Q: What does r²SCAN give for the scandium vanadium iron oxide Sc4V3FeO12 (space group P-1)?
A: The conventional cell volume (Z = 1) is 204.5 Å³.

Task: estimate the r2SCAN+rVV10 result for Sn4Se7S (space group Cm).
Answer: unit-cell volume 622.9 Å³ and number of formula units Z 2

Task: estimate the rev-vdW-DF2 result for the Ba-Zn compound Ba2Zn (space group I4/mmm).
Answer: unit cell volume 248.5 Å³ and number of atoms in the cell 6

Task: estimate the MACE-MPA-0 (machine-learned potential) result for the gallium aluminum arsenide GaAlAs2 (space group Pmc21).
Answer: unit cell volume 189.1 Å³ and number of formula units Z 2

Task: estimate the GGA-PBE result for the hafnium zirconium sulfide HfZrS4 (space group R-3m).
Answer: unit cell volume (hexagonal axes) 348.9 Å³ and number of formula units Z 3

Task: estimate the HSE result for LiFeGeO4 (space group R3).
Answer: cell volume (hexagonal axes, Z = 18) 1619 Å³ and volume per atom 12.85 Å³

Task: estimate the r2SCAN+rVV10 result for C23H32N4 (space group P1).
Answer: unit cell volume 491.5 Å³ and number of atoms in the cell 59

Q: What does r²SCAN give for the magnesium nickel oxide MgNi2O3 (space group Immm)?
A: The unit cell volume (12 atoms) is 109.6 Å³.

Task: estimate the LDA result for the lithium niobium sulfide Li3NbS4 (space group P-43m).
Answer: unit cell volume 202.7 Å³ and number of formula units Z 1

Task: estimate the GGA-PBEsol result for the Mg-Y-Zn compound Mg2YZn4 (space group I4/mmm).
Answer: cell volume V 249.5 Å³ and number of atoms in the cell 14

Task: estimate the GGA-PBEsol result for Hf3ZrO8 (space group C222).
Answer: unit cell volume 333.0 Å³ and number of atoms in the cell 24

Task: estimate the r2SCAN+rVV10 result for the strontium platinum germanide Sr2PtGe (space group Amm2).
Answer: volume of the conventional unit cell (8 atoms) 224.7 Å³

Task: estimate the rigid-ion Morse (force field) result for Sr2ZrSnO6 (space group I4/m).
Answer: unit cell volume (20 atoms) 275.0 Å³ and volume per atom 13.75 Å³

Q: What does r2SCAN+D3(BJ) give for Hf3TaS2Se4Te2 (space group P3m1)?
A: The volume of the conventional unit cell is 595.1 Å³ and the number of formula units Z is 2.

Task: estimate the r²SCAN result for Na3LuF6 (space group R3).
Answer: conventional cell volume (hexagonal axes, Z = 3) 422.7 Å³ and volume per atom 14.09 Å³

Q: What does GGA-PBEsol give for the Ti-Mn-Tl compound Ti2MnTl (space group P4/mmm) (remark: doubtful: it relaxed to a cell whose proportions differ from the given one's by over 8%)?
A: The conventional cell volume is 64.00 Å³ and the number of atoms in the cell is 4.